Calculated properties

At the r2SCAN level, RbC8 (space group Fddd) shows a magnetic moment of 0.00 μB per formula unit. According to r2SCAN, YScIn2 (space group P4/mmm) has a magnetic moment of 0.00 μB per formula unit. According to r2SCAN, triclinic AlTi5GeSi8 (space group No. 2) has a magnetic moment of 0.00 μB per formula unit. According to PBE, MnNbC2 (space group Amm2) (remark: another spin order may be lower) has a magnetic moment of 0.91 μB per formula unit. According to r2SCAN+rVV10, monoclinic KSbS2 (space group No. 15) has a magnetic moment of 0.00 μB per formula unit. At the r2SCAN level, cubic Ni-Zn-Sn compound NiZnSn (space group No. 216) shows a magnetic moment of 0.00 μB per formula unit. According to HLE17, CsMnCl3 (space group Pm-3m) has a magnetic moment of 0.00 μB per formula unit. At the r2SCAN level, rhombohedral Ra4ZrO6 (radium zirconium oxide) (space group No. 167) shows a magnetic moment of 0.00 μB per formula unit. At the HSEsol level, trigonal BiSbTe (space group No. 156) shows a magnetic moment of 0.00 μB per formula unit. According to r2SCAN, trigonal VPbGe (vanadium lead germanide) (space group No. 151) (remark: another spin order may be lower) has a magnetic moment of 1.00 μB per formula unit. At the r2SCAN+U+rVV10 level, triclinic Fe2Mo3O12 (iron molybdenum oxide) (space group No. 2) shows a magnetic moment of 0.00 μB per formula unit. At the r2SCAN level, rhombohedral Hf-Ni-Be compound Hf2Ni3Be14 (space group No. 160) shows a magnetic moment of 0.00 μB per formula unit.